DFT results

γ-Li<sub>3</sub>PS<sub>4</sub> by DFT (PBE) → unit cell volume (16 atoms) 320.3 Å³
CuSbF<sub>6</sub> in P3m1 by rev-vdW-DF2 → unit cell volume 416.1 Å³, number of atoms in the cell 24
ZrNi<sub>4</sub>Cu<sub>3</sub>O<sub>12</sub> in Im-3 by r2SCAN meta-GGA → unit cell volume 362.4 Å³, number of atoms in the cell 40
SnTiTe in P4/nmm by PET-OMat-S (machine-learned potential) → unit cell volume 137.3 Å³, number of formula units Z 2
α-HgNa by SevenNet-0 (machine-learned potential) (remark: doubtful) → unit cell volume 423.2 Å³, number of atoms in the cell 16
GaSeBr in P3m1 by r²SCAN+rVV10 → unit cell volume 81.78 Å³, number of atoms in the cell 3, volume per atom 27.26 Å³
Zn<sub>2</sub>SrBaO<sub>2</sub>S<sub>2</sub> in P3m1 by DFT (PBEsol) → unit cell volume 158.0 Å³, number of atoms in the cell 8
Sc2GaN3 in Cmcm by HSE06 hybrid DFT → unit cell volume 257.7 Å³, number of atoms in the cell 24
Zr<sub>3</sub>O in P6<sub>3</sub>22 by DFT (PBE) → unit cell volume 144.1 Å³, number of atoms in the cell 8
Co<sub>9</sub>ZrLa<sub>2</sub> in R-3m by r2SCAN meta-GGA → unit cell volume (hexagonal axes, Z = 3) 535.0 Å³
GaIn<sub>3</sub>PAs<sub>3</sub> in Pm by DFT (PBE) → unit cell volume 444.0 Å³, number of formula units Z 2, volume per atom 27.75 Å³
Fe3PtNi2 in Cmmm by DFT (PBEsol) → unit cell volume (Z = 2) 140.2 Å³
Sr2AgTaO6 in P21/m by r2SCAN meta-GGA → unit cell volume (Z = 2) 276.0 Å³
MoTiCa<sub>2</sub>O<sub>6</sub> in I4/m by PET-OMat-S (machine-learned potential) → unit cell volume (Z = 2) 240.2 Å³, volume per atom 12.01 Å³
PbAs<sub>2</sub>S<sub>2</sub>Te<sub>2</sub> in R3m by DFT-LDA → unit cell volume (hexagonal axes) 504.0 Å³, number of formula units Z 3, volume per atom 24.00 Å³
Hg<sub>2</sub>Cd<sub>2</sub>MgSe<sub>5</sub> in I-4m2 by vdW-DF → unit cell volume 634.1 Å³, number of formula units Z 2
Cu<sub>2</sub>CaS<sub>2</sub> in P-3m1 by DFT (PBEsol) → unit cell volume (Z = 1) 82.56 Å³
PtNiSi<sub>4</sub> in P4/mmm by r2SCAN meta-GGA → unit cell volume 87.14 Å³, number of formula units Z 1
AlCd<sub>2</sub>NO<sub>2</sub> in Cmc2<sub>1</sub> by DFT-LDA → unit cell volume (Z = 4) 322.9 Å³
Fe<sub>3</sub>Li<sub>5</sub>As<sub>2</sub>O<sub>10</sub> in P1 by r²SCAN+U → unit cell volume (Z = 2) 378.0 Å³
Pt<sub>2</sub>CoSe<sub>4</sub> in C2/m by r2SCAN meta-GGA → unit cell volume (Z = 2) 267.0 Å³
LiUF6 in R-3 by r²SCAN+rVV10 → unit cell volume (hexagonal axes) 318.0 Å³, number of atoms in the cell 24
CdCoAl4 in Pmma by DFT (PBEsol) → unit cell volume (12 atoms) 193.7 Å³
LaB<sub>6</sub> in Pm-3m by r2SCAN meta-GGA → unit cell volume (Z = 1) 71.59 Å³